Simulation summary

formula, space group, method, result
AgSn5, Cmmm, DFT (r2SCAN), E_hull 239 meV/atom; E_coh per atom 2.96 eV atom⁻¹; density of states at the Fermi energy 0.50 per eV per atom; bare linear specific-heat coefficient γb 7.08 mJ/(mol K²); mass per unit volume 7.50 g/cm3; formation energy with SOC 0.245 eV atom⁻¹
Ir2CaSb2, P4/nmm, DFT (r2SCAN), E_hull 78 meV/atom; E_coh per atom 4.82 eV atom⁻¹; density of states at the Fermi energy 0.40 per eV per atom; bare linear specific-heat coefficient γb 4.75 mJ/(mol K²); mass per unit volume 10.43 g/cm3; formation energy with SOC -0.518 eV atom⁻¹
Zr4Mn3Ir, P2/m, DFT (r2SCAN), E_hull 126 meV/atom; E_coh per atom 5.20 eV atom⁻¹; density of states at the Fermi energy 0.73 per eV per atom; bare linear specific-heat coefficient γb 13.76 mJ/(mol K²); mass per unit volume 8.15 g/cm3; formation energy with SOC -0.255 eV atom⁻¹
Al3FeY10, P63/mmc, DFT (r2SCAN), E_hull 32 meV/atom; E_coh per atom 4.23 eV atom⁻¹; density of states at the Fermi energy 0.74 per eV per atom; bare linear specific-heat coefficient γb 24.6 mJ/(mol K²); mass per unit volume 4.44 g/cm3